Calculated properties

We ran DFT (r2SCAN) on KNa$_2$YSi$_6$O$_{15}$ [Imma] and found that its vibrational free energy (50 K) is 89 meV/atom, its vibrational free energy (100 K) is 87 meV/atom, its vibrational free energy (200 K) is 79 meV/atom, its vibrational free energy (298 K) is 65 meV/atom, its vibrational free energy (600 K) is -11 meV/atom and its vibrational free energy (1000 K) is -164 meV/atom.